Computed values

Crystal	Method	Shortest interfacial contact distance [Å]	Interface dipole [eV]
LiCl(100) covered by hexagonal Co(10-10)	r2SCAN+rVV10	2.52	1.20